DFT results

Compound	Space group	Functional	Nearest-neighbour bond length d(Pd–In) [angstrom]	Nearest-neighbour bond length d(Y–Pd) [angstrom]
Y<sub>2</sub>Pd<sub>3</sub>In<sub>5</sub>	Cmc2<sub>1</sub>, no. 36	r2SCAN	2.72	2.90